{"compound": "PaO(PO4)", "space_group": "C2/c", "method": "r2SCAN", "average Bader volume of Pa [Å3]": 16.2, "average Bader volume of P [Å3]": 2.8, "average Bader volume of O [Å3]": 18.2}
{"compound": "CoSrKH6", "space_group": "F-43m, no. 216", "method": "r2SCAN", "average Bader volume of K [Å3]": 18.2, "average Bader volume of Sr [Å3]": 19.5, "average Bader volume of Co [Å3]": 11.1, "average Bader volume of H [Å3]": 9.7}
{"compound": "C18H14N4S3", "space_group": "C2/c, no. 15", "method": "r2SCAN+rVV10", "average Bader volume of C [Å3]": 9.4, "average Bader volume of H [Å3]": 6.6, "average Bader volume of N [Å3]": 15.2, "average Bader volume of S [Å3]": 25.2}
{"compound": "C14H8Cl2O2", "space_group": "P2/c", "method": "r2SCAN+rVV10", "average Bader volume of C [Å3]": 9.8, "average Bader volume of H [Å3]": 5.9, "average Bader volume of O [Å3]": 16.8, "average Bader volume of Cl [Å3]": 30.7}
{"compound": "Ra2LaPaO6", "space_group": "Fm-3m", "method": "r2SCAN", "average Bader volume of Ra [Å3]": 29.3, "average Bader volume of La [Å3]": 17.7, "average Bader volume of Pa [Å3]": 15.2, "average Bader volume of O [Å3]": 16.2}
{"compound": "CuRb4CsSb2", "space_group": "R-3m, no. 166", "method": "r2SCAN+rVV10", "average Bader volume of Cs [Å3]": 40.5, "average Bader volume of Rb [Å3]": 31.4, "average Bader volume of Cu [Å3]": 27.6, "average Bader volume of Sb [Å3]": 60.9}
{"compound": "C22H26CdN4O6", "space_group": "C2", "method": "r2SCAN+rVV10", "average Bader volume of N [Å3]": 13.4, "average Bader volume of H [Å3]": 5.7, "average Bader volume of Cd [Å3]": 16.0, "average Bader volume of C [Å3]": 9.1, "average Bader volume of O [Å3]": 16.3}
{"compound": "ZrScLiS4", "space_group": "Imma, no. 74", "method": "r2SCAN", "average Bader volume of Li [Å3]": 3.8, "average Bader volume of Sc [Å3]": 10.1, "average Bader volume of Zr [Å3]": 12.4, "average Bader volume of S [Å3]": 31.0}
{"compound": "Y10C3Bi4", "space_group": "I4/mmm, no. 139", "method": "r2SCAN+rVV10", "average Bader volume of Y [Å3]": 17.4, "average Bader volume of C [Å3]": 18.9, "average Bader volume of Bi [Å3]": 47.0}
{"compound": "AlPbTeO6", "space_group": "P-31c, no. 163", "method": "r2SCAN", "average Bader volume of Pb [Å3]": 17.7, "average Bader volume of Al [Å3]": 3.2, "average Bader volume of Te [Å3]": 8.5, "average Bader volume of O [Å3]": 13.6}
{"compound": "AsP", "space_group": "P3m1", "method": "r2SCAN+rVV10", "average Bader volume of As [Å3]": 23.4, "average Bader volume of P [Å3]": 23.5}
{"compound": "TaLaSe3", "space_group": "C2/m, no. 12", "method": "r2SCAN", "average Bader volume of La [Å3]": 21.3, "average Bader volume of Ta [Å3]": 14.8, "average Bader volume of Se [Å3]": 28.7}
{"compound": "Bi2PdSc6", "space_group": "P-62m, no. 189", "method": "r2SCAN", "average Bader volume of Sc [Å3]": 14.6, "average Bader volume of Pd [Å3]": 39.6, "average Bader volume of Bi [Å3]": 42.2}
{"compound": "Ru3Hf2Y", "space_group": "P4/mmm, no. 123", "method": "r2SCAN", "average Bader volume of Y [Å3]": 14.1, "average Bader volume of Hf [Å3]": 13.0, "average Bader volume of Ru [Å3]": 22.1}
{"compound": "AuRh2Ta", "space_group": "Pmmn, no. 59", "method": "r2SCAN", "average Bader volume of Ta [Å3]": 12.6, "average Bader volume of Rh [Å3]": 15.6, "average Bader volume of Au [Å3]": 17.4}
{"compound": "CuIr2Y3", "space_group": "Pnma, no. 62", "method": "r2SCAN", "average Bader volume of Y [Å3]": 16.1, "average Bader volume of Ir [Å3]": 32.2, "average Bader volume of Cu [Å3]": 16.6}
{"compound": "CrRb2BrCl3", "space_group": "Aea2, no. 41", "method": "r2SCAN+U+rVV10", "average Bader volume of Rb [Å3]": 28.1, "average Bader volume of Cr [Å3]": 11.4, "average Bader volume of Br [Å3]": 42.3, "average Bader volume of Cl [Å3]": 30.6}
{"compound": "AuLa6Te5", "space_group": "C2/m, no. 12", "method": "r2SCAN+rVV10", "average Bader volume of La [Å3]": 24.4, "average Bader volume of Au [Å3]": 40.5, "average Bader volume of Te [Å3]": 42.4}
{"compound": "CdSe", "space_group": "Pmmn, no. 59", "method": "r2SCAN+rVV10", "average Bader volume of Cd [Å3]": 22.5, "average Bader volume of Se [Å3]": 36.5}
{"compound": "Au2AgMg3Sc2", "space_group": "P-4m2, no. 115", "method": "r2SCAN", "average Bader volume of Sc [Å3]": 12.0, "average Bader volume of Mg [Å3]": 7.5, "average Bader volume of Ag [Å3]": 25.6, "average Bader volume of Au [Å3]": 39.4}
{"compound": "RhFeZrSi2", "space_group": "I-4m2, no. 119", "method": "r2SCAN", "average Bader volume of Zr [Å3]": 14.2, "average Bader volume of Fe [Å3]": 12.3, "average Bader volume of Rh [Å3]": 18.6, "average Bader volume of Si [Å3]": 14.3}
{"compound": "Ga4AgPt3Y2", "space_group": "P-4m2, no. 115", "method": "r2SCAN", "average Bader volume of Y [Å3]": 16.0, "average Bader volume of Pt [Å3]": 25.6, "average Bader volume of Ag [Å3]": 19.4, "average Bader volume of Ga [Å3]": 14.6}
{"compound": "AgCs2ClF8", "space_group": "Immm, no. 71", "method": "r2SCAN", "average Bader volume of Cs [Å3]": 33.3, "average Bader volume of Ag [Å3]": 14.4, "average Bader volume of Cl [Å3]": 16.1, "average Bader volume of F [Å3]": 15.1}
{"compound": "YOF", "space_group": "P21/c, no. 14", "method": "r2SCAN", "average Bader volume of Y [Å3]": 12.5, "average Bader volume of O [Å3]": 14.9, "average Bader volume of F [Å3]": 15.2}